{"formula": "Cs2NaFeF6", "sg": "Fm-3m", "xc": "PBE", "unit cell volume (40 atoms) [Å³]": 700.3}
{"formula": "dhcp Fe", "sg": "P6₃/mmc", "xc": "LDA", "remark": "doubtful", "unit cell volume (4 atoms) [Å³]": 38.45}
{"formula": "tetragonal RhCoAl₂", "sg": "P4/mmm", "xc": "PBE", "unit cell volume (4 atoms) [Å³]": 50.38, "volume per atom [Å³]": 12.60}
{"formula": "tetragonal VNi₁₅Al₄", "sg": "P4/mmm", "xc": "r²SCAN", "unit cell volume (Z = 1) [Å³]": 218.4}
{"formula": "GeV3C3Sn", "sg": "Amm2", "xc": "HISS", "unit cell volume (16 atoms) [Å³]": 228.7}
{"formula": "monoclinic Cs₃PaO₄", "sg": "C2", "xc": "r²SCAN", "unit cell volume [Å³]": 391.5, "number of formula units Z": 2, "volume per atom [Å³]": 24.47}
{"formula": "fluorite-type Al₂Cu", "xc": "PBEsol", "unit cell volume (12 atoms) [Å³]": 188.2}
{"formula": "orthorhombic KY₂MnO₅", "sg": "Immm", "xc": "r²SCAN+U", "unit cell volume (Z = 2) [Å³]": 242.3, "volume per atom [Å³]": 13.46}